Computed values

- orthorhombic WMo2VS8 (Imm2): r2SCAN+D3(BJ) unit-cell volume 423.8 Å³, number of atoms in the cell 24, volume per atom 17.66 Å³
- double perovskite Ba2ZnWO6: PET-MAD-S 1.6 (machine-learned potential) unit-cell volume (Z = 4) 536.3 Å³, volume per atom 13.41 Å³
- monoclinic Fe4PtNi5 (C2/m): EAM (force field) cell volume V (20 atoms) 226.7 Å³
- trigonal TeAsBr (P3m1): HSE06+D3(BJ) volume of the unit cell 80.48 Å³, number of atoms in the cell 3, volume per atom 26.83 Å³
- cubic IrZn2 (Fm-3m): AM05+SOC unit cell volume (12 atoms) 197.8 Å³
- hexagonal V3CoN2 (P63/mmc): SevenNet-0 (machine-learned potential) unit cell volume 119.3 Å³, number of formula units Z 2
- orthorhombic CdZn3SeTeS2 (Pmm2): hybrid DFT (HSE06) unit cell volume 193.7 Å³, number of formula units Z 1
- ZrNbCN (P21/m): HISS unit-cell volume 91.86 Å³, number of formula units Z 2